First-principles data

rhombohedral V$_3$O$_7$P (R3m)
functional: r²SCAN+U
unit-cell volume (hexagonal axes): 386.1 Å³
number of atoms in the cell: 33
volume per atom: 11.70 Å³

tetragonal Cu$_2$ScLuO$_2$S$_2$ (P4mm)
functional: SevenNet-0 (machine-learned potential)
unit cell volume (Z = 1): 113.7 Å³

trigonal NiMo$_4$Ta (P3m1)
functional: SevenNet-0 (machine-learned potential)
remark: doubtful: it relaxed to a cell whose proportions differ from the given one's by over 8%
unit-cell volume (Z = 1): 94.62 Å³
volume per atom: 15.77 Å³

Ba3NAs (P63/mmc)
functional: HSE06 hybrid DFT
unit cell volume: 306.0 Å³
number of formula units Z: 2

trigonal Cd$_5$MgTe$_6$ (P3m1)
functional: r2SCAN meta-GGA
unit cell volume (Z = 1): 420.6 Å³

V5Ge3 (I4/mcm)
functional: optB88-vdW
conventional cell volume (32 atoms): 441.9 Å³
volume per atom: 13.81 Å³

tetragonal ZnCoBa$_2$S$_4$ (P4/mmm)
functional: PET-OMat-S (machine-learned potential)
volume of the conventional unit cell (8 atoms): 226.6 Å³

tetragonal SnCuPt$_2$ (P4/mmm)
functional: r2SCAN meta-GGA
volume of the unit cell: 62.20 Å³
number of atoms in the cell: 4
volume per atom: 15.55 Å³

triclinic Hf$_3$O$_4$ (P$\bar{1}$)
functional: r2SCAN meta-GGA
unit-cell volume (Z = 10): 924.0 Å³

orthorhombic V$_4$SiTe$_4$ (Pbam)
functional: r²SCAN+rVV10
unit cell volume (Z = 4): 834.5 Å³

tetragonal In$_3$Ag$_4$MgSr$_2$ (P$\bar{4}$m2)
functional: r2SCAN meta-GGA
volume of the conventional unit cell: 253.4 Å³
number of atoms in the cell: 10

hexagonal Pd$_5$Mg (P$\bar{6}$2m)
functional: DFT (PBEsol)
volume of the unit cell (6 atoms): 88.91 Å³

trigonal CdCuTeI (P3m1)
functional: HSE06 hybrid DFT
unit-cell volume: 130.2 Å³
number of formula units Z: 1

orthorhombic NiY$_2$Po$_6$ (Amm2)
functional: r²SCAN+rVV10
unit cell volume (Z = 2): 542.3 Å³

rhombohedral Sn$_3$Au$_2$ (R$\bar{3}$c)
functional: r2SCAN meta-GGA
unit cell volume (hexagonal axes): 750.0 Å³
number of atoms in the cell: 30

hexagonal Cd$_5$Mg (P$\bar{6}$2m)
functional: HSE06 hybrid DFT
volume of the unit cell (6 atoms): 131.6 Å³